- C20H8N2S4 (space group P2_1), under 3 GPa pressure: rVV10 electron effective mass 6.46 m_0
- PdBa5Se4 (space group I4/mmm): r²SCAN+rVV10 electron effective mass 0.25 m_0
- C10H20N2O3 (space group P1): r²SCAN+rVV10 electron effective mass 6.80 m_0
- BeMgC (space group F-43m): r²SCAN electron effective mass 0.29 m_0
- BeNaP (space group P4/nmm): DFT-LDA (remark: doubtful) electron effective mass 0.41 m_0
- NbLaSr2O6 (space group C2/m): r²SCAN (remark: doubtful) electron effective mass 0.93 m_0
- BaAu2SiS3Se (space group P1): TASK electron effective mass 0.35 m_0
- C5H10N2O2 (space group P2_1/c): r²SCAN+rVV10 electron effective mass 2.70 m_0